First-principles data

formula, symmetry, method, result
CuZn5Ga, C2/c, DFT-r2SCAN, average Bader charge of Cu -0.19 e; average Bader charge of Zn 0.06 e; average Bader charge of Ga -0.11 e
orthorhombic Ca₃Ni₂Sn₇, "Cmmm, orthorhombic", DFT-r2SCAN, spectral width of the hyperbolic regime 0.00 eV; interband ε_2 averaged over 800–2500 nm 34
tetragonal La₂MgCo, "P4/mmm, tetragonal", DFT-r2SCAN, principal EFG component V_zz at the La site -2.24 ×10²¹ V/m²; La quadrupolar asymmetry parameter η_Q 0.00; La quadrupolar coupling constant C_Q (absolute value) 11.2 MHz; maximum lanthanum nuclear quadrupole resonance (NQR) frequency 2.40 MHz; principal EFG component V_zz at the Mg site -0.38 ×10²¹ V/m²; Mg quadrupolar asymmetry parameter η_Q 0.00
rhombohedral LuAsO₃, "R3m, rhombohedral", DFT-HSE06, ΔE_f -2.47 eV/atom